DFT results

Mo3As5Te2 [I4/mmm], point defect H_{i} | r2SCAN+rVV10, against HSE06's band edges | formation energy of interstitial H⁺ with the Fermi level at the valence band maximum: 0.80 eV